Computed values

Cd2Mg2S3Se (space group R3m, rhombohedral) was studied in r²SCAN+D4, where its cell volume (hexagonal axes) equals 591.4 Å³ and its number of atoms in the cell equals 24. Within r2SCAN, MgV2B6 (space group P6/mmm, hexagonal) is found to have a cell volume V of 74.97 Å³ and a number of formula units Z of 1. Within PET-OMat-S (machine-learned potential), MnFe8Pt3 (space group P2/m, monoclinic) (remark: not the ground state) is found to have a unit-cell volume of 156.4 Å³ and a number of atoms in the cell of 12. Within r²SCAN+rVV10, Na2PdH2 (space group I4/mmm) is found to have a volume of the unit cell (10 atoms) of 138.4 Å³. TlAg2ReBr8 (space group P2/m) was studied in r²SCAN+rVV10, where its cell volume V (Z = 1) equals 340.7 Å³. Within PBE, WS3 (tungsten(VI) sulfide) (space group P4/nmm, tetragonal) is found to have a cell volume (8 atoms) of 264.3 Å³ and a volume per atom of 33.04 Å³. Within PBEsol, CaGe2 (calcium digermanide) (space group P-3m1, trigonal) is found to have a unit cell volume (3 atoms) of 67.44 Å³. Within r²SCAN+rVV10, famatinite Cu3SbS4 is found to have a cell volume V (16 atoms) of 305.9 Å³ and a volume per atom of 19.12 Å³. Within AM05, HfTi2InB (space group P4/mmm, tetragonal) is found to have a cell volume V of 84.02 Å³, a number of atoms in the cell of 5 and a volume per atom of 16.80 Å³. Re2SbO6 (space group C2/c, monoclinic) was studied in r2SCAN, where its volume of the unit cell equals 435.2 Å³ and its number of formula units Z equals 4. Within PET-OMat-S+D3(BJ) (machine-learned potential), monoclinic indium(II) selenide (space group C2/m, monoclinic) is found to have a cell volume V (8 atoms) of 201.9 Å³. Ti6Ga2O (space group Fm-3m, cubic) was studied in r2SCAN, where its volume of the conventional unit cell (36 atoms) equals 529.6 Å³.